Simulation summary

r²SCAN+U predicts that NiGeF₆ in R-3, No. 148 has a square root of the c-axis mean-square displacement (MSD) of Ni at 298 K of 0.075 Å, an rms displacement of Ni perpendicular to c at 298 K of 0.078 Å, a square root of the c-axis mean-square displacement (MSD) of Ge at 298 K of 0.067 Å, an rms displacement of Ge perpendicular to c at 298 K of 0.072 Å, a square root of the c-axis mean-square displacement (MSD) of F at 298 K of 0.102 Å and an rms displacement of F perpendicular to c at 298 K of 0.099 Å. r2SCAN gives Nb₈Cu₂O₂₁ in C2/m, No. 12 a Cu a-axis RMS displacement at 298 K of 0.191 Å, a b-axis RMS displacement of Cu at 298 K of 0.081 Å, a square root of the c-axis mean-square displacement (MSD) of Cu at 298 K of 0.119 Å, a Nb a-axis RMS displacement at 298 K of 0.058 Å, a b-axis RMS displacement of Nb at 298 K of 0.053 Å and a square root of the c-axis mean-square displacement (MSD) of Nb at 298 K of 0.057 Å.